DFT results

At the vdW-DF2 level, tetragonal Hf3 In1 Zn2 (P4/mmm, tetragonal) shows a unit cell volume (6 atoms) of 123.5 Å³ and a volume per atom of 20.58 Å³.
According to r2SCAN+D3(BJ)-ATM, triclinic C8H12S4 (P-1, triclinic) has a unit cell volume of 267.0 Å³ and a number of formula units Z of 1.
According to DFT-r2SCAN, Hf4PdCu (Cmmm) has a unit cell volume of 226.3 Å³ and a number of atoms in the cell of 12.
At the DFT-PBE level, MgCdSe2 (R3m) shows a unit cell volume (hexagonal axes, 12 atoms) of 338.8 Å³.
At the r2SCAN+U level, MgFe2NbO6 (P1) shows a unit cell volume of 108.2 Å³ and a number of atoms in the cell of 10.
At the DFT-PBEsol level, CuAu-ordered InGaP2 shows a unit cell volume of 90.58 Å³ and a number of formula units Z of 1.
At the r2SCAN+U level, triclinic Mn3 Nb1 Ni2 O24 P6 (P1, triclinic) shows a unit cell volume of 436.3 Å³, a number of formula units Z of 1 and a volume per atom of 12.12 Å³.
According to r2SCAN+rVV10, orthorhombic Hf1 S3 Sn1 (Pnma, orthorhombic) has a unit cell volume of 473.6 Å³, a number of atoms in the cell of 20 and a volume per atom of 23.68 Å³.
At the r2SCAN+rVV10 level, orthorhombic Cl1 Fe2 I5 (Amm2, orthorhombic) shows a unit cell volume (16 atoms) of 512.7 Å³ and a volume per atom of 32.05 Å³.
At the PET-OMat-S (machine-learned potential) level, Cu2CoGeSe4 (I-42m) (remark: not the ground state) shows a unit cell volume (Z = 2) of 352.2 Å³.
According to DFT-HSE06, trigonal Ga1 La1 O6 W1 (P312, trigonal) has a unit cell volume (9 atoms) of 119.2 Å³ and a volume per atom of 13.25 Å³.
According to PET-MAD-S 1.6 (machine-learned potential), hexagonal Pd1 Se2 Zr6 (P-62m, hexagonal) has a unit cell volume of 180.8 Å³ and a number of atoms in the cell of 9.
At the r2SCAN+SOC level, SrMgInZn (R3m) shows a unit cell volume (hexagonal axes) of 331.3 Å³, a number of atoms in the cell of 12 and a volume per atom of 27.61 Å³.
According to r2SCAN+U+rVV10, TiGe6NbMoF24 (P1) has a unit cell volume (33 atoms) of 476.5 Å³.
According to PBE+D3(BJ), monoclinic Sb4 Se3 Te3 (C2/m, monoclinic) has a unit cell volume of 584.5 Å³ and a number of formula units Z of 2.
According to DFT-r2SCAN, In2AlF9 (P321) has a unit cell volume of 184.3 Å³ and a number of formula units Z of 1.
According to DFT-PBEsol, zinc-blende SnGe has a unit cell volume of 228.5 Å³ and a number of formula units Z of 4.
At the DFT-r2SCAN level, MgHf3N (P-3m1) shows a unit cell volume (Z = 2) of 182.4 Å³ and a volume per atom of 18.24 Å³.
At the TPSS level, SrLaGaO4 (I4mm) shows a unit cell volume of 188.3 Å³ and a number of atoms in the cell of 14.
At the DFT-PBEsol level, tetragonal Al8 Co4 Zr1 (I4/mmm, tetragonal) shows a unit cell volume (26 atoms) of 352.4 Å³ and a volume per atom of 13.55 Å³.
According to r2SCANh, triclinic C2 Hf24 N30 (P1, triclinic) has a unit cell volume (56 atoms) of 605.4 Å³ and a volume per atom of 10.81 Å³.
According to DFT-r2SCAN, orthorhombic Ca2 Pd2 Zn1 (Immm, orthorhombic) has a unit cell volume (Z = 2) of 212.1 Å³.
According to DFT-r2SCAN, tetragonal Hg1 O2 Rb2 (I4/mmm, tetragonal) has a unit cell volume (Z = 2) of 246.3 Å³.
According to DFT-r2SCAN, Sr2Mg6Al3 (P-62m) has a unit cell volume (Z = 1) of 298.0 Å³.